First-principles data

r²SCAN+D3(BJ) predicts that Mg2Al2S3Te2 in No. 164 has a unit-cell volume of 213.9 Å³ and a number of atoms in the cell of 9. DFT (r2SCAN) predicts that Ac2AgIn3 in Cm has a unit-cell volume of 354.6 Å³ and a number of formula units Z of 2.